r²SCAN+rVV10 run on Ba2MgCl6 in I4/mmm finished: unit cell volume (Z = 2) = 466.6 Å³
vdW-DF-cx run on Ba3GeS5 in Pnma finished: unit cell volume (Z = 4) = 963.7 Å³